Task: estimate the HSEsol result for a (110) film of NbRuRhAl (about 8 Å thick, with Cu for the outermost Al).
Answer: near-Fermi-level density of states (DOS, window half-width ≈ 0.2 eV) 0.467 states/eV per atom